First-principles data

At the r2SCAN level, the ordered Ti2In0.5Ga0.5N (0001) surface (P-6m2) (top layer Ti, then N, Ti and Ga) shows a work function of 4.80 eV. According to r2SCAN, the In2Mg2Ca2N (001) surface (I41/amd) (top layer Ca2N, then Mg) has a work function of 2.43 eV. According to r2SCAN+rVV10, the Mo2CrCN2 (11-20) surface (P-6m2) (8.5 Å thick film) has a work function of 4.49 eV. According to r2SCAN, the Ti3N (10-13) surface (P63/mmc) has a work function of 4.12 eV. According to r2SCAN, the SnHgYb (11-20) surface (P63mc) (top layer SnHgYb, then SnHgYb) has a work function of 3.94 eV. At the r2SCAN level, the IrNb6Si (110) surface (Pm-3) shows a work function of 4.03 eV. According to r2SCAN+rVV10, the SnCdAsP (01-12) surface (R3m) (top layer half a plane of Cd, then Sn) has a work function of 4.11 eV. At the r2SCAN level, the Sn3Y10Sb3 (10-11) surface (P-62m) (top layer half a plane of YSn, then Y) shows a work function of 3.13 eV. According to r2SCAN, a (110) slab of pentatitanium trisilicide (Ti5Si3) (I4/mcm) (top layer half a plane of Si, then 2 Ti) has a work function of 3.71 eV. In experiments on Ti5Si3 (P63/mcm), the work function is 3.71 eV. According to r2SCAN, the AlLaO (102) surface (P4/nmm) has a work function of 2.68 eV. According to r2SCAN, the Ce3Li4Ge4 (001) surface (Immm) (top layer 2 Li, then Ge) has a work function of 3.09 eV. According to r2SCAN, the AlBaGeF (100) surface (P4/nmm) (top layer AlBaGeF, then AlBaGeF) has a work function of 3.11 eV.